Simulation summary

According to HSE06, Al₂EuPt in R3̄m has a net spin moment of 1.92 μ_B/atom.
At the LDA level, titanium (Ti) in Pm3̄n shows a net spin moment of 0.00 μ_B/atom.
According to r2SCAN+rVV10, La7BiO12 in Pa-3 has a net spin moment of 0.00 μ_B/atom.
According to rVV10, Au₉Nb₂V in P3̄m1 (remark: doubtful: a missing or small moment may come from starting with too little spin, or none) has a net spin moment of 0.26 μ_B/atom.
According to r2SCAN, B₄P₄Zn in R3m has a net spin moment of 0.00 μ_B/atom.
According to r2SCAN+U, Cs4FeO4 in P21/c has a net spin moment of 0.00 μ_B/atom.
According to r2SCAN+U+rVV10, Ga2TiO4Se in I4/mmm has a net spin moment of 0.00 μ_B/atom.
According to r2SCAN+rVV10, the (110) surface of CoNiSi in Pnma (8.8 Å film) has a net spin moment of 0.47 μ_B/atom.
According to r2SCAN, SbTeZn in Pnma has a net spin moment of 0.00 μ_B/atom.
At the r2SCAN+rVV10 level, I₈In₄LaRb in Pnnm shows a net spin moment of 0.00 μ_B/atom.
According to WC, Mn2Ge in P63/mmc has a net spin moment of 1.31 μ_B/atom.
According to r2SCAN+U, BClCuH₄O₄ in P4/n has a net spin moment of 0.00 μ_B/atom.
At the PBE+D3 level, skutterudite LaOs₄Sb₁₂ shows a net spin moment of 0.00 μ_B/atom.
According to r2SCAN+U, CaNi(SeO4)2 in R-3 has a net spin moment of 0.17 μ_B/atom.
At the r2SCAN+U level, Ac₃K₄O₈Pu in R3̄m shows a net spin moment of 0.31 μ_B/atom.
According to r2SCAN+U, AmMoO₄ in C2/c has a net spin moment of 1.17 μ_B/atom.
At the r2SCAN level, B2 RuSc in Pm3̄m shows a net spin moment of 0.00 μ_B/atom.
At the r2SCAN level, CuHf₃O in Cmcm shows a net spin moment of 0.00 μ_B/atom.
According to optB86b-vdW, NbNiSi₂ in P4/nmm has a net spin moment of 0.05 μ_B/atom.
At the r2SCAN level, AcMg₂Si₂ in P4/mmm shows a net spin moment of 0.00 μ_B/atom.
At the r2SCAN+U level, AcF₈Mn₂Na in I4̄ shows a net spin moment of 0.00 μ_B/atom.
According to r2SCAN+U+rVV10, ClHOV in R3m has a net spin moment of 0.00 μ_B/atom.
According to LDA, CoNi₈ in I4/mmm has a net spin moment of 0.72 μ_B/atom.
At the rMS-RPBEl level, Mo₂SSe₇V₂ in P3m1 shows a net spin moment of 0.16 μ_B/atom.
At the r2SCAN+U level, PbBiFeTiO6 in Imm2 shows a net spin moment of 0.00 μ_B/atom.
At the rVV10 level, C₁₄H₂₆NiO₆ in P1̄ shows a net spin moment of 0.04 μ_B/atom.
According to r2SCAN+U, Mg₃Ni₄O₈ in R3̄m has a net spin moment of 0.00 μ_B/atom.
According to HSE06, La₂O₄Sr in R3̄m has a net spin moment of 0.00 μ_B/atom.
At the PBEsol level, CaPtSi₃ in I4mm shows a net spin moment of 0.00 μ_B/atom.
According to r2SCAN, B₂FeMn₅Ti₂ in P4/mbm has a net spin moment of 1.34 μ_B/atom.
At the r2SCAN+rVV10 level, Ba₂Ni in C2/m shows a net spin moment of 0.00 μ_B/atom.
At the r2SCAN level, CrK₂S₄Sc in P2/m shows a net spin moment of 0.00 μ_B/atom.